Simulation summary

compound & space group & theory & result \\
\hline
Sc3Zr2Fe2 & C2/m & r2SCAN & unit-cell volume 280.7 Å³; number of atoms in the cell 14 \\
Ta2Co2Ir & P4/mbm & r2SCAN & cell volume V (Z = 2) 140.3 Å³ \\
Zr2(CN2)N2 & P6_3/mmc & r2SCAN & unit cell volume 176.0 Å³; number of formula units Z 2 \\
CoNiCuAl2 & P3m1 & vdW-DF-cx & unit-cell volume 65.03 Å³; number of formula units Z 1 \\
NaCaSb & F-43m & PET-OMat-S+D3(BJ) (machine-learned potential) & volume of the unit cell (12 atoms) 384.2 Å³ \\
Sn2GeSi7 & Cm & GFN1-xTB (tight binding) & cell volume V 476.1 Å³; number of formula units Z 2 \\
KInCl3 & R-3 & LDA & cell volume (hexagonal axes, 30 atoms) 850.1 Å³; volume per atom 28.34 Å³ \\
AuPd3 & Cmmm & PBEsol & volume of the conventional unit cell (8 atoms) 121.2 Å³ \\
BaSrPo2 & P4/mmm & MS2 & unit cell volume 171.3 Å³; number of formula units Z 1 \\
NaH2I & Pmmn & MACE-MPA-0 (machine-learned potential) & cell volume V (Z = 2) 231.1 Å³ \\
LiCuPb2Cl6 & R3 & PBEsol & volume of the unit cell (hexagonal axes, 30 atoms) 764.8 Å³ \\
Nb5Pb & Cmmm & r2SCAN & cell volume (12 atoms) 226.5 Å³ \\
CuInTe2 & I-42d & MACE-MPA-0 (machine-learned potential) & unit cell volume 501.0 Å³; number of formula units Z 4 \\
Mg4ZnSe5 & P3m1 & r²SCAN+rVV10 & unit-cell volume 506.4 Å³; number of formula units Z 2 \\
ZrNb4 & C2/m & HSE06 & unit cell volume (Z = 2) 187.7 Å³ \\
MoRu2Zn & Fm-3m & HSE06 & cell volume V 221.5 Å³; number of atoms in the cell 16 \\